We ran r2SCAN+rVV10 on trigonal W₃SSe₅ (space group P3m1) and found that its unit cell volume (9 atoms) is 182.5 Å³ and its volume per atom is 20.28 Å³.
We ran r2SCANh on cubic Zn₂₆AlS₂₇ (space group F4̄3m) and found that its unit cell volume (Z = 4) is 4275 Å³ and its volume per atom is 19.79 Å³.
When monoclinic Ta₂Nb₄FeIr (space group Pm) is calculated with r²SCAN, the unit cell volume is 132.9 Å³, the number of formula units Z is 1 and the volume per atom is 16.61 Å³.
We ran r²SCAN on orthorhombic BiCu₃S₃ (space group P2₁2₁2₁) and found that its unit cell volume (28 atoms) is 536.5 Å³.
When rhombohedral AuSnSb₈ (space group R3̄m) is calculated with r²SCAN, the unit cell volume (hexagonal axes) is 836.1 Å³ and the number of atoms in the cell is 30.
We ran r2SCAN+rVV10 on cubic Ag₃Sn₃Ge₂P₆ (space group I4̄3m) and found that its unit cell volume (56 atoms) is 1231 Å³.
When Cd4Zn4Se3Te5 (space group Pm) is calculated with PET-OMat-S (machine-learned potential), the unit cell volume is 486.1 Å³ and the number of formula units Z is 1.
We ran r²SCAN on tetragonal La₄Ru₄SnGeSi₂ (space group I4mm) and found that its unit cell volume is 544.0 Å³ and its number of formula units Z is 2.
We ran r²SCAN on trigonal AcCoIO₆ (space group P312) and found that its unit cell volume is 128.2 Å³ and its number of atoms in the cell is 9.
When tetragonal AgMg₂GeTe₄ (space group I4̄2m) is calculated with r2SCAN+rVV10, the unit cell volume (16 atoms) is 524.6 Å³.
When hexagonal tungsten trioxide (space group P6/mmm) is calculated with PET-OMat-S (machine-learned potential), the unit cell volume is 187.8 Å³, the number of atoms in the cell is 12 and the volume per atom is 15.65 Å³.
We ran HSE on Zn3(AsO4)2 (space group P21/c) and found that its unit cell volume (Z = 2) is 351.3 Å³ and its volume per atom is 13.51 Å³.